At the DFT (r2SCAN) level, MgRh3 (space group Imm2) shows a density of electronic states at εF of 0.60 per eV per atom.

According to DFT (r2SCAN), CuPd2S4 (space group Cmmm) has a R at λ = 450 nm of 52 %, a R at λ = 550 nm of 59 %, a R at λ = 633 nm of 60 % and a R at λ = 650 nm of 59 %.